{"compound": "rutile WO2", "space_group": "P42/mnm", "method": "PET-OMAD-S (machine-learned potential)", "unit cell volume [Å³]": 65.87, "number of atoms in the cell": 6}
{"compound": "lithium oxide chloride", "space_group": "Pm-3m", "method": "r²SCAN+rVV10", "unit-cell volume [Å³]": 56.40, "number of formula units Z": 1}